Formula  Space group  Theory  Bulk modulus [GPa]
CsKGaInCl6  R3  GGA-PBEsol  21